Calculated properties

r2SCAN shifted to the HSE06 gap predicts that FrAsP2O8 (space group P-3) has a refractive index for 589 nm light polarised normal to the c axis of 1.66 and a real part of the refractive index for E ∥ c at 589 nm of 1.70.
SevenNet-l3i5 (machine-learned potential) gives Sc2Ni2Zn (space group #71) a bulk modulus K of 118 GPa.
r²SCAN gives K2IrTa3O12 (space group #166) a V/N of 16 Å³ per atom.
GGA-PBEsol predicts that Ti3NbC3 (space group #63) has a Debye temperature Θ_D from the average sound velocity of 734.4 K.
r2SCAN+rVV10 predicts that tetragonal CdSiAs2(110) grown on chalcopyrite MgGeAs2(110) has a work of separation per unit interface area of 1.57 J m-2, a shortest cross-interface distance d_min of 2.36 Å and a dipole at the interface of 0.11 eV.
r²SCAN gives Y6SbP4 (space group #63) a C11 of 152 GPa, a C12 of 54.5 GPa, a C13 of 41.3 GPa, a C22 of 126 GPa, a C23 of 52.9 GPa and a C33 of 133 GPa.
r²SCAN predicts that Cs2NaErF6 (space group Fm-3m) has a highest LO frequency of the IR-active modes of 432 cm^-1.
HSE predicts that WAlS3O (space group #2) (remark: doubtful: a missing or small moment may come from starting with too little spin, or none) has a computed E_gap of 0.0 eV.
r2SCAN, quasi-harmonic to first order gives Zn2SiO4 (space group R-3) an average linear CTE at 300 K (r2SCAN) of 0.5 10⁻⁶/K, a mean α_L (r²SCAN, 300–1000 K) of 1.9 10⁻⁶/K, an average Grüneisen parameter at 300 K (r2SCAN) of 0.09 and a thermal pressure coefficient αK_T at 300 K calculated with r²SCAN of 0.21 MPa/K. In experiments on it, the linear thermal expansion coefficient is 3.2 10⁻⁶/K (willemite) and the Grüneisen parameter is 0.52 (willemite, high-temperature limit, thermal expansion).
r²SCAN gives SrCu3O4 (space group #65) a V/N of 13 Å³ per atom.
r²SCAN predicts that ZrFeIrAl (space group #216) has an electron–LO-phonon coupling constant α_e of 0.132, an electron polaron stabilization energy of 4.7 meV, a dimensionless Fröhlich hole–phonon coupling constant of 0.118, an E_b (hole polaron) of 4.2 meV, a polaron-renormalized hole effective mass of 0.39 m_0 and a mean longitudinal optical phonon energy of 36 meV.
r2SCAN+rVV10 predicts that ullmannite-type PdSbTe has a modulus of elasticity in shear of 38 GPa and a Young modulus of 100 GPa.
r²SCAN gives CeGeSi (space group #109) (remark: the magnetic order is undecided) a total magnetic moment per atom of 0.0 Bohr magnetons per atom.
r²SCAN gives CuAlZrS4 (space group #74) a principal EFG component V_zz at the Cu site of -2.22 ×10²¹ V/m², a η_Q(Cu) of 0.72, a magnitude of e²qQ/h at the Cu site of 11.8 MHz, a highest ν_NQR(Cu) of 6.40 MHz, a principal EFG component V_zz at the Al site of 1.34 ×10²¹ V/m² and a η_Q(Al) of 0.32.
r²SCAN predicts that HBO2 (space group #1) has a ΔE_f of -2.0 eV/atom. In experiments on HBO2 (III, orthorhombic, Pnma), the formation enthalpy is -797.5 kJ/mol (298 K).
r2SCAN with HSE06 band edges gives the point defect Li_{Mg} in MgHgSi2P4 (space group #82) (at the defect's most favorable μ limit) an E_f(q = +1, E_F = E_VBM) of 1.49 eV, an E_f(q = 0, E_F = E_VBM) of 1.32 eV and an E_f(q = -1, E_F = E_VBM) of 1.46 eV.